Q: What does WC give for triclinic TiV7O16 [P1, #1] (remark: another spin order may be lower)?
A: The net moment is 7.00 μB per formula unit.

Task: estimate the HSE06 result for SrMgSn [Pnma].
Answer: net moment 0.00 μB per formula unit

Task: estimate the r2SCAN result for Li10Sc3TeBr17 [P2/m].
Answer: net moment 0.00 μB per formula unit

Task: estimate the PBE+D3(BJ) result for hexagonal CrVS4 [P-6m2, #187].
Answer: net moment 0.61 μB per formula unit

Task: estimate the r²SCAN+U result for NaCa8SmTi10Si10O50 [P1] (remark: 4f moments left out).
Answer: net moment 0.00 μB per formula unit

Task: estimate the r2SCAN result for hexagonal Ta2B2C [P-6m2, #187].
Answer: net moment 0.00 μB per formula unit

Q: What does r2SCAN give for tetragonal Pd5SbP [P4/mmm, #123]?
A: The net moment is 0.00 μB per formula unit.

Q: What does r2SCAN give for cubic HfSeS [F-43m, #216]?
A: The net moment is 0.00 μB per formula unit.

Task: estimate the r²SCAN+rVV10 result for Y2Zn15Ga2 [R-3m].
Answer: net moment 0.00 μB per formula unit

Q: What does r²SCAN+U give for hexagonal NpBr3 [P6_3/m, #176]?
A: The net moment is 4.0 μB per formula unit.

Q: What does r²SCAN+U give for NiFeVO4 [Imma] (remark: the magnetic order is undecided)?
A: The net moment is 5.00 μB per formula unit.

Q: What does r2SCAN give for cubic Ni7RhSi16 [Fm-3m, #225]?
A: The net moment is 0.00 μB per formula unit.

Q: What does r2SCAN give for Mn2FeS3 [P6322]?
A: The net moment is 0.00 μB per formula unit.

Task: estimate the HSE06+D3 result for monoclinic IrMo17S36 [Cm, #8] (remark: the magnetic order is undecided).
Answer: net moment 1.00 μB per formula unit

Q: What does r2SCAN give for orthorhombic Cs2CuTaSe4 [Fddd, #70]?
A: The net moment is 0.00 μB per formula unit.

Task: estimate the HSE06 result for rhombohedral GdNi4Ga2Al [R-3m, #166] (remark: another spin order may be lower).
Answer: net moment 7.13 μB per formula unit

Q: What does r²SCAN+rVV10 give for monoclinic BaBiAlS4 [P2_1/c, #14]?
A: The net moment is 0.00 μB per formula unit.

Task: estimate the PBE result for Ba2CuS3 [P-6] (remark: another spin order may be lower).
Answer: net moment 0.97 μB per formula unit

Q: What does r2SCAN give for tetragonal CaCu2Ga2 [P4/nmm, #129]?
A: The net moment is 0.00 μB per formula unit.

Q: What does PBEsol give for monoclinic FeRuCo16 [C2/m, #12] (remark: another spin order may be lower)?
A: The net moment is 28.47 μB per formula unit.

Q: What does r2SCAN give for La3Si2O8Cl [C2/c]?
A: The net moment is 0.00 μB per formula unit.

Q: What does r²SCAN+U give for tetragonal CoMnO2 [P-4m2, #115]?
A: The net moment is 0.00 μB per formula unit.

Q: What does WC give for tetragonal MnFeCo6Pt2Ni6 [I-42m, #121] (remark: another spin order may be lower)?
A: The net moment is 18.76 μB per formula unit.

Q: What does r²SCAN+rVV10 give for rhombohedral KSn2SbTe4 [R-3m, #166]?
A: The net moment is 0.00 μB per formula unit.